Crystal, Space group, Method, Relative change in ρ at one-tenth of the assumed scattering rate [%], "S²σ (paramagnetic, DMFT, T = 600 K) [μW/(cm K²)]", κ_e(600 K) from paramagnetic DMFT [W m⁻¹ K⁻¹]
Lu3Mn3Ga2Si, P-62m, r2SCAN+DMFT at 600 K with a fixed double counting, 1, 0.0, 5.8